First-principles data

Calculations on rutile O$_2$Sn with DFT (r2SCAN) yield an effective hole mass m$_h$* along the direction of largest mass of 1.95 mₑ, a vertical energy spacing from the valence band edge to the next band below of 0.77 eV, a closest approach in energy of the next band to the lowest conduction band in the vicinity of the CBM of 4.90 eV and a minimum splitting between the top two valence bands near the VBM of 0.63 eV.
Calculations on MgZrN2 in I41/amd with DFT (r2SCAN) yield an effective hole mass m$_h$* along the direction of largest mass of 0.92 mₑ, a vertical energy spacing from the valence band edge to the next band below of 0.00 eV, a closest approach in energy of the next band to the lowest conduction band in the vicinity of the CBM of 1.84 eV, a minimum splitting between the top two valence bands near the VBM of 0.00 eV, an energy separation between the CBM and the opposite-spin conduction band edge of 0.00 eV and an energy separation between the VBM and the opposite-spin valence band edge of 0.00 eV.
With DFT (r2SCAN), we obtain for rhombohedral GaP$_2$SrZn in R$\bar{3}$m, No. 166 an effective hole mass m$_h$* along the direction of largest mass of 0.661 mₑ, a vertical energy spacing from the valence band edge to the next band below of 0.59 eV and a mean effective mass m* of the heavier charge carrier of 0.37 mₑ.
With r2SCAN+rVV10, we obtain for monoclinic Cs$_2$Se$_4$Te in C2/m, No. 12 an effective hole mass m$_h$* along the direction of largest mass of 2.33 mₑ, a vertical energy spacing from the valence band edge to the next band below of 0.52 eV, a closest approach in energy of the next band to the lowest conduction band in the vicinity of the CBM of 0.82 eV, a minimum splitting between the top two valence bands near the VBM of 0.27 eV and a conduction-band complexity factor of 1.3.